Calculated properties

We ran DFT (r2SCAN) on Li2B3O4F3 in P212121 and found that its √⟨u²⟩ per Cartesian component for Li at 0 K is 0.087 Å, its √⟨u²⟩ per Cartesian component for B at 0 K is 0.056 Å, its √⟨u²⟩ per Cartesian component for O at 0 K is 0.060 Å and its √⟨u²⟩ per Cartesian component for F at 0 K is 0.071 Å.